r²SCAN run on Mg2RhGa3 in C2/c finished: DOS at the Fermi level = 0.22 per eV per atom
r²SCAN+rVV10 run on Y5ZrSb6 in C2/m finished: DOS at the Fermi level = 0.22 per eV per atom